{"compound": "SnGe3S4Se4", "space_group": "#16", "method": "r2SCAN+D3(BJ)", "cell volume [Å³]": 341.2, "number of formula units Z": 1, "volume per atom [Å³]": 28.44}
{"compound": "ScSi", "space_group": "Cmcm", "method": "r2SCAN", "cell volume [Å³]": 290.1, "number of formula units Z": 8}
{"compound": "lithium strontium yttrium fluoride (Li2SrYF8)", "space_group": "#82", "method": "r2SCAN", "cell volume [Å³]": 309.8, "number of atoms in the cell": 24, "volume per atom [Å³]": 12.91}
{"compound": "Ti3Co4Ge3", "space_group": "Imm2", "method": "r2SCAN", "cell volume [Å³]": 271.0, "number of atoms in the cell": 20}
{"compound": "Sc3BO6", "space_group": "#36", "method": "r2SCAN+rVV10", "cell volume (Z = 4) [Å³]": 400.0, "volume per atom [Å³]": 10.00}
{"compound": "In3IBr2", "space_group": "#63", "method": "r2SCAN+rVV10", "cell volume [Å³]": 786.2, "number of atoms in the cell": 24}
{"compound": "RhGa6 intermetallic", "space_group": "#68", "method": "PBEsol", "cell volume (28 atoms) [Å³]": 462.3}
{"compound": "LaGe2NbO8", "space_group": "#82", "method": "CAM-B3LYP", "cell volume (Z = 2) [Å³]": 271.7}